{"formula": "B2 IrGa", "xc": "r2SCAN meta-GGA", "bulk modulus [GPa]": 246}